First-principles data

With r²SCAN, we obtain for the (211) face of Ca-Ir-In compound CaIrIn₄ (space group Pmma, orthorhombic) (terminated by IrIn over Ca) a tensile surface stress averaged over directions of 1.3 N/m.
Calculations on nickel palladium sulfide (NiPdS₄) (space group C2/c, monoclinic) (for T = 300 K) with r2SCAN+rVV10 yield a lattice thermal conductivity (a) of 8.5 W/(m K), a lattice thermal conductivity (b) of 1.1 W/(m K) and a lattice thermal conductivity (c) of 7.3 W/(m K).
Calculations on the 99Ru Mössbauer resonance in Ce-Ru-In compound CeRuIn₅ (space group P4/mmm, tetragonal) with r²SCAN yield an isomer shift against Ru metal (Ru) of -0.58 mm/s.
Calculations on a N substitutional on O in CaIrO3-type MgGeO₃ (8f lattice site located at 0, 0.37, 0.56) with r2SCAN with HSE06 band edges yield a zero phonon line (hole capture at charge -1) of 2.72 eV, a relaxation energy (hole capture at charge -1) of 1.39 eV, a mean phonon energy (hole capture at charge -1) of 60 meV, a lower bound on the Huang Rhys factor (hole capture at charge -1) of 23.3, a classical barrier to nonradiative capture (hole capture at charge -1) of 0.32 eV and an emission peak if radiative (hole capture at charge -1) of 1.33 eV.
With BEEF-vdW, we obtain for a Cl substitutional on S (site 2 of 3) in Hf₃Sn₂S₃Se₇ (space group P3m1, trigonal) (1 out of 9) (remark: doubtful: it includes the strain energy of another functional's geometry) a substitution energy of 0.10 eV.
Calculations on holes in MgZnSeS (space group R3m, rhombohedral) with HSE06+SOC yield a Seebeck coefficient at 300 K (doping 1e+18 per cm³) of 470 μV/K, a Seebeck coefficient at 300 K (doping 1e+19 per cm³) of 278 μV/K, a Seebeck coefficient at 300 K (doping 1e+20 per cm³) of 119 μV/K and a Seebeck coefficient at 300 K (doping 1e+21 per cm³) of 44 μV/K.
Calculations on Ca5LaZn6 (space group Cmmm) with r²SCAN yield an interband ε2 (0.5 eV) of 101, an interband ε2 (0.75 eV) of 41, an interband ε2 (1 eV) of 21, an interband ε2 (1.25 eV) of 13, an interband ε2 (1.5 eV) of 10 and an interband ε2 (2 eV) of 13.
Calculations on the Sr-Rh compound Sr₅Rh₃ (space group P6₃/mcm, hexagonal) with r²SCAN yield an absorption of a small sphere in water (400 to 700 nm) of 22 μm²/μm³ and an absorption of a small sphere in water (700 to 1350 nm) of 6.7 μm²/μm³.
Calculations on the Mg-Ga compound Mg₇Ga (space group I4/mmm, tetragonal) with r²SCAN yield an interband ε2 (0.5 eV) of 145, an interband ε2 (0.75 eV) of 94, an interband ε2 (1 eV) of 66, an interband ε2 (1.25 eV) of 48, an interband ε2 (1.5 eV) of 27 and an interband ε2 (2 eV) of 11.
With r2SCAN+SOC, we obtain for the Ti-Co-Ni-Sn compound TiCoNiSn (space group F4̄3m, cubic) a magnetic anisotropy constant of -0.086 MJ/m³ and a magnetic anisotropy energy of -0.030 meV per magnetic atom.
With HSE06, we obtain for LaCo₂GeP (space group I4mm, tetragonal) a net moment of 0.57 μB per atom.
Calculations on TiFePd6 (space group P4/mmm) with r2SCAN+rVV10 yield a volume of 14.4 Å³ per atom.